According to PET-MAD-S 1.6 (machine-learned potential), ε1-Cu3Ge (Pmmn) has a volume of the unit cell of 98.40 Å³ and a number of formula units Z of 2.

According to SCAN, V2CoNi2Si4 (vanadium cobalt nickel silicide) (P3m1) has a unit cell volume (Z = 1) of 119.4 Å³ and a volume per atom of 13.27 Å³.

According to PET-OMat-S (machine-learned potential), ordered CdSe0.25Te0.75 (Cc) has a volume of the conventional unit cell (32 atoms) of 1110 Å³.

According to r²SCAN+rVV10, ZrSm2N2S2 (R-3m) has a unit-cell volume (hexagonal axes, 21 atoms) of 394.8 Å³.

At the AM05 level, YLuAl2O6 (yttrium lutetium aluminum oxide) (I-42m) shows a unit cell volume (20 atoms) of 196.7 Å³ and a volume per atom of 9.834 Å³.

According to r²SCAN+D3(BJ), C2H12Ga2N2 (P2_1/c) has a unit cell volume of 337.5 Å³, a number of atoms in the cell of 36 and a volume per atom of 9.376 Å³.

At the LDA level, PdGa2F6 (palladium gallium fluoride) (Fm-3m) shows a unit cell volume (36 atoms) of 482.1 Å³ and a volume per atom of 13.39 Å³.

According to r²SCAN, the Pt-Cu compound PtCu4 (Immm) has a conventional cell volume (Z = 2) of 123.4 Å³.

At the MS-PBEl level, the Ta-Cr compound Ta4Cr3 (I4/mmm) shows a unit cell volume (14 atoms) of 209.5 Å³.

At the rev-vdW-DF2 level, MoO3-II shows a volume of the conventional unit cell of 102.1 Å³ and a number of formula units Z of 2.

According to PBE, Cu2InAlO4 (copper indium aluminum oxide) (P-3m1) has a cell volume of 97.78 Å³, a number of formula units Z of 1 and a volume per atom of 12.22 Å³.

According to r²SCAN+rVV10, NiSeO4 (Cmcm) has a unit cell volume (Z = 4) of 272.6 Å³.

At the HSE06 level, Zn2MgO3 (zinc magnesium oxide) (P-3m1) shows a unit cell volume (6 atoms) of 57.87 Å³.

According to PBE, Sr2FeH6 (strontium iron hydride) (Fm-3m) has a unit cell volume (Z = 4) of 412.2 Å³.

According to vdW-DF2, PbSiCSn (P3m1) has a cell volume of 194.7 Å³ and a number of atoms in the cell of 8.

At the r²SCAN+rVV10 level, the Sr-Au-Bi compound Sr2AuBi (Fm-3m) shows a cell volume of 495.0 Å³, a number of formula units Z of 4 and a volume per atom of 30.94 Å³.

According to PBEsol, AgAu3In (C2/c) has a unit-cell volume (Z = 4) of 353.0 Å³.

According to r²SCAN+rVV10, Li2CdSiO4 (I-4) has a volume of the unit cell of 177.1 Å³, a number of formula units Z of 2 and a volume per atom of 11.07 Å³.

According to AM05, orthorhombic Cu2GeSe3 has a unit cell volume of 265.6 Å³ and a number of formula units Z of 2.

At the r²SCAN level, BaSrIn6 (Fm-3m) shows a unit-cell volume of 948.1 Å³, a number of formula units Z of 4 and a volume per atom of 29.63 Å³.

According to PET-OMAD-S (machine-learned potential), Ca4Sn2N (calcium tin nitride) (I4_1/amd) has a unit-cell volume of 667.7 Å³ and a number of atoms in the cell of 28.

At the r²SCAN level, CsCaSbCl6 (P312) shows a conventional cell volume of 330.3 Å³, a number of formula units Z of 1 and a volume per atom of 36.70 Å³.

According to HSE06, Pt3Si (C2/m) has a cell volume V (Z = 4) of 235.4 Å³.

According to r²SCAN, MoCoSi (molybdenum cobalt silicide) (Ama2) has a unit cell volume of 288.0 Å³ and a number of formula units Z of 8.